Calculated properties

1. In3La4Mg (I4/mmm, #139): DFT-r2SCAN quadrupole coupling size (Mg) 0.903 MHz, highest NQR line (Mg) 0.271 MHz
2. Cu6ScTi2 (R-3m, #166): DFT-r2SCAN quadrupole coupling size (Ti) 14.9 MHz, highest NQR line (Ti) 3.19 MHz, field gradient Vzz (Cu) 4.30 ×10²¹ V/m², field gradient's asymmetry (Cu) 0.40, quadrupole coupling size (Cu) 22.9 MHz, highest NQR line (Cu) 11.7 MHz
3. InPdZr (P63/mmc, #194): DFT-r2SCAN quadrupole coupling size (Pd) 97.1 MHz, highest NQR line (Pd) 29.1 MHz, field gradient Vzz (In) 12.7 ×10²¹ V/m², field gradient's asymmetry (In) 0.00, quadrupole coupling size (In) 237 MHz, highest NQR line (In) 39.6 MHz
4. Zr2InGa2 (P4/mbm): DFT-r2SCAN quadrupole coupling size (In) 56.1 MHz, highest NQR line (In) 9.35 MHz, field gradient Vzz (Ga) -6.01 ×10²¹ V/m², field gradient's asymmetry (Ga) 0.63, quadrupole coupling size (Ga) 24.9 MHz, highest NQR line (Ga) 13.2 MHz
5. Co9HfLa2 (R-3m, #166): DFT-r2SCAN quadrupole coupling size (Hf) 1672 MHz, highest NQR line (Hf) 358 MHz
6. C6H6BrClKNO3S (P21/c, #14): r2SCAN+rVV10 quadrupole coupling size (Cl) 68.9 MHz, highest NQR line (Cl) 34.5 MHz
7. Sr2MnHfSe5 (Cmc21): r2SCAN+rVV10 quadrupole coupling size (Hf) 1278 MHz, highest NQR line (Hf) 272 MHz
8. F9In3V2 (R-3c, #167): r2SCAN+U quadrupole coupling size (V) 10.1 MHz, highest NQR line (V) 2.17 MHz
9. LaMnO4Sr (Cmcm, #63): r2SCAN+U quadrupole coupling size (La) 68.9 MHz, highest NQR line (La) 14.7 MHz, field gradient Vzz (Mn) 0.36 ×10²¹ V/m², field gradient's asymmetry (Mn) 0.46, quadrupole coupling size (Mn) 2.90 MHz, highest NQR line (Mn) 0.837 MHz
10. Ag2AsRbS4 (I-42m, #121): r2SCAN+rVV10 quadrupole coupling size (S) 34.4 MHz, highest NQR line (S) 18.0 MHz
11. Ca2LaMg9 (R-3m, #166): DFT-r2SCAN quadrupole coupling size (La) 7.64 MHz, highest NQR line (La) 1.64 MHz
12. Ag2AlMgSr (I-4m2, #119): DFT-r2SCAN quadrupole coupling size (Mg) 2.21 MHz, highest NQR line (Mg) 0.664 MHz, field gradient Vzz (Ag) 7.08 ×10²¹ V/m², field gradient's asymmetry (Ag) 0.15, field gradient Vzz (Al) -0.73 ×10²¹ V/m², field gradient's asymmetry (Al) 0.00
13. Ca2NiO6Rh (P21/c, #14): r2SCAN+U quadrupole coupling size (Ni) 4.80 MHz, highest NQR line (Ni) 2.43 MHz, field gradient Vzz (Rh) 0.99 ×10²¹ V/m², field gradient's asymmetry (Rh) 0.86
14. HfN4TaY2 (P2/m, #10): DFT-r2SCAN quadrupole coupling size (Ta) 228 MHz, highest NQR line (Ta) 46.5 MHz
15. CuF6K2Pd (I4/mmm, #139): r2SCAN+U quadrupole coupling size (Cu) 126 MHz, highest NQR line (Cu) 62.8 MHz
16. MgNiVO(PO4)2 (Pnma): r2SCAN+U quadrupole coupling size (Ni) 13.4 MHz, highest NQR line (Ni) 7.32 MHz, field gradient Vzz (V) 3.33 ×10²¹ V/m², field gradient's asymmetry (V) 0.33, quadrupole coupling size (V) 4.19 MHz, highest NQR line (V) 0.889 MHz
17. As3Ca2MnPd4 (P-4m2, #115): DFT-r2SCAN quadrupole coupling size (Mn) 8.51 MHz, highest NQR line (Mn) 2.55 MHz
18. GaSc2Sn3 (I41/amd, #141): DFT-r2SCAN quadrupole coupling size (Ga) 1.17 MHz, highest NQR line (Ga) 0.587 MHz
19. As3GaIr4La2 (P-4m2, #115): DFT-r2SCAN quadrupole coupling size (Ga) 23.1 MHz, highest NQR line (Ga) 11.6 MHz
20. NiO9P2VZn (Pnma, #62): r2SCAN+U quadrupole coupling size (Ni) 13.6 MHz, highest NQR line (Ni) 7.21 MHz, field gradient Vzz (V) 3.80 ×10²¹ V/m², field gradient's asymmetry (V) 0.06, quadrupole coupling size (V) 4.78 MHz, highest NQR line (V) 1.02 MHz
21. NiAsO2 (R-3m): r2SCAN+U quadrupole coupling size (As) 2.85 MHz, highest NQR line (As) 1.43 MHz, field gradient Vzz (O) 7.21 ×10²¹ V/m², field gradient's asymmetry (O) 0.00, quadrupole coupling size (O) 4.46 MHz, highest NQR line (O) 1.34 MHz
22. La2LiO6Ru (P21/c, #14): DFT-r2SCAN quadrupole coupling size (La) 50.8 MHz, highest NQR line (La) 10.5 MHz, field gradient Vzz (Ru) -0.79 ×10²¹ V/m², field gradient's asymmetry (Ru) 0.48, quadrupole coupling size (Ru) 8.79 MHz, highest NQR line (Ru) 2.53 MHz
23. Cl6CsNa2Sb (R3, #146): r2SCAN+rVV10 quadrupole coupling size (Sb) 59.5 MHz, highest NQR line (Sb) 17.8 MHz
24. Br7Cs2RbTl2 (I4/mmm, #139): r2SCAN+rVV10 quadrupole coupling size (Rb) 2.09 MHz, highest NQR line (Rb) 1.05 MHz, field gradient Vzz (Tl) 0.46 ×10²¹ V/m², field gradient's asymmetry (Tl) 0.00